First-principles data

DFT-PBE run on NaLiTa₂O₆ in R3 finished: conventional cell volume (hexagonal axes) = 347.2 Å³, number of formula units Z = 3, volume per atom = 11.57 Å³
DFT-PBEsol run on Ta₁₀NbPd in P4/mmm finished: volume of the conventional unit cell = 208.0 Å³, number of formula units Z = 1
DFT-r2SCAN run on CaAu₅Ge₂ in Immm finished: unit-cell volume (16 atoms) = 319.7 Å³
r2SCAN+rVV10 run on BiSI in P2₁/m finished: unit cell volume (Z = 2) = 208.5 Å³, volume per atom = 34.75 Å³
DFT-r2SCAN run on Nb₄CoRh₅ in P1̄ finished: unit cell volume (10 atoms) = 150.0 Å³
r2SCAN+rVV10 run on TlScTe₂ in R3̄m finished: unit cell volume (hexagonal axes) = 373.3 Å³, number of formula units Z = 3
DFT-r2SCAN run on Mn2Pd4InSn in R-3m finished: unit cell volume (hexagonal axes) = 390.2 Å³, number of atoms in the cell = 24
B3LYP run on InAlPSb in Pmm2 finished: conventional cell volume = 225.0 Å³, number of formula units Z = 2
DFT-PBE run on Li2NbBiO6 in R3 finished: volume of the unit cell (hexagonal axes, Z = 3) = 369.1 Å³
DFT-PBE run on OsB₂ in P6₃/mmc finished: cell volume = 54.91 Å³, number of formula units Z = 2, volume per atom = 9.152 Å³
r2SCAN+rVV10 run on MgHg₄S₅ in I4̄ finished: cell volume (20 atoms) = 498.4 Å³, volume per atom = 24.92 Å³
DFT-r2SCAN run on Mg3AgIn4 in C2/m finished: unit cell volume (Z = 2) = 378.6 Å³
GAM run on VIrGe in P4̄2m finished: volume of the conventional unit cell (12 atoms) = 202.3 Å³, volume per atom = 16.86 Å³
MACE-MPA-0 (machine-learned potential) run on cubic Co₃O₄ finished: cell volume V (Z = 8) = 568.6 Å³, volume per atom = 10.15 Å³
DFT-r2SCAN run on RbI in R3m finished: volume of the conventional unit cell (hexagonal axes) = 609.6 Å³, number of atoms in the cell = 12
r2SCAN+rVV10 run on IrTe2 in Pa-3 finished: cell volume (12 atoms) = 271.6 Å³
DFT-r2SCAN run on B20 MnSi in P213 finished: volume of the unit cell (8 atoms) = 94.64 Å³
DFT-r2SCAN run on Au3N in Pm-3m finished: cell volume V = 78.52 Å³, number of formula units Z = 1
r2SCAN+rVV10 run on Ra2P2S6 in P-3m1 finished: unit cell volume (10 atoms) = 249.9 Å³
DFT-PBEsol run on Mn₃PtO in P4̄m2 finished: cell volume = 59.29 Å³, number of atoms in the cell = 5, volume per atom = 11.86 Å³
r2SCAN+rVV10 run on CaInN in P4/nmm finished: unit cell volume = 108.1 Å³, number of formula units Z = 2
PET-MAD-S 1.6 (machine-learned potential) run on Cu₂AlGaSTe₃ in P1 finished: unit cell volume (8 atoms) = 199.2 Å³
PET-MAD-S 1.6 (machine-learned potential) run on RbK₂NaI₄ in P2/m finished: unit cell volume = 344.2 Å³, number of formula units Z = 1, volume per atom = 43.03 Å³
MACE-MPA-0 (machine-learned potential) run on SrCaTiO₄ in Cmcm finished: conventional cell volume = 374.3 Å³, number of atoms in the cell = 28
rev-vdW-DF2 run on FeTe₂ in P3̄m1 finished: unit cell volume = 68.43 Å³, number of atoms in the cell = 3
optB88-vdW run on Pb₃S₂Se in Immm finished: unit-cell volume (Z = 2) = 343.1 Å³
DFT-PBEsol run on hexagonal BaCoO₃ finished: volume of the unit cell (Z = 2) = 128.9 Å³, volume per atom = 12.89 Å³
PET-OMat-S (machine-learned potential) run on Mn₂PtPd in Pmmm (remark: not the ground state) finished: unit cell volume (Z = 1) = 60.41 Å³, volume per atom = 15.10 Å³
DFT-r2SCAN run on AuSbTe in P3m1 finished: volume of the unit cell (3 atoms) = 76.98 Å³
DFT (LDA) run on CsCl-type AlSb finished: unit cell volume (Z = 1) = 42.43 Å³
r2SCAN+D3(BJ) run on Be2Br3I in Cm finished: unit-cell volume (12 atoms) = 347.5 Å³, volume per atom = 28.96 Å³
DFT-r2SCAN run on Na6VO5Br in F-43m finished: cell volume V (52 atoms) = 872.0 Å³